When La3IrPt in C2/m is calculated with r2SCAN, the width of the hyperbolic frequency range is 0.00 eV and the ⟨ε2^inter⟩ (800–2500 nm) is 34.

We ran r2SCAN on hexagonal RbPdH3 in No. 194 and found that its width of the hyperbolic frequency range is 2.81 eV and its ⟨ε2^inter⟩ (800–2500 nm) is 0.30.

We ran r2SCAN on tetragonal HfRh4 in No. 87 and found that its width of the hyperbolic frequency range is 0.00 eV and its ⟨ε2^inter⟩ (800–2500 nm) is 77.

When hexagonal Y3Mg3Pt2Al in No. 189 is calculated with r2SCAN, the width of the hyperbolic frequency range is 0.00 eV and the ⟨ε2^inter⟩ (800–2500 nm) is 37.